Simulation summary

1. KBi(SO4)Cl2 (space group P212121): r2SCAN meta-GGA highest LO frequency of the IR-active modes 1188 cm⁻¹
2. tetragonal Al12CdNi3Zn2 (space group P4/mmm): DFT (PBEsol) net spin moment 0.00 Bohr magnetons per atom